rhombohedral Mg4HgS2Se3 (R3m, rhombohedral) was studied in HSE, where its cell volume (hexagonal axes) equals 764.0 Å³ and its number of formula units Z equals 3.
Within GGA-PBEsol, Pb2Sn2SeTe3 (C2/m) is found to have a unit cell volume (16 atoms) of 494.9 Å³.
Within PET-MAD-S 1.6 (machine-learned potential), hexagonal CdZrAg (P63/mmc, hexagonal) is found to have a unit cell volume of 119.8 Å³ and a number of atoms in the cell of 6.
tetragonal LaLuCu2O2S2 (P4mm, tetragonal) was studied in r²SCAN, where its cell volume equals 125.8 Å³ and its number of formula units Z equals 1.
Within GGA-PBEsol, tetragonal MgNb2Ir3 (P4/mmm, tetragonal) is found to have a unit-cell volume of 92.41 Å³, a number of atoms in the cell of 6 and a volume per atom of 15.40 Å³.
Within MACE-MPA-0 (machine-learned potential), VCu2 (Cmcm) is found to have a cell volume V of 150.0 Å³ and a number of atoms in the cell of 12.
orthorhombic KBeN (Cmce, orthorhombic) was studied in GGA-PBEsol, where its unit-cell volume equals 324.1 Å³, its number of formula units Z equals 8 and its volume per atom equals 13.50 Å³.
rhombohedral NiAl3 (R-3m, rhombohedral) was studied in EAM (force field) (remark: doubtful: it relaxed to a cell whose proportions differ from the given one's by over 8%), where its unit cell volume (hexagonal axes, Z = 3) equals 184.2 Å³.